Simulation summary

TiAl (R3̄m, no. 166) | PET-MAD-S 1.6 (machine-learned potential) | unit cell volume (hexagonal axes, Z = 3): 98.59 Å³